Compound	Space group	Method	Heat of formation [eV per atom]
Cu2MgGeSe4	I-4	r2SCAN+rVV10	-0.6
RhYGe	Pnma, No. 62	r2SCAN	-1.1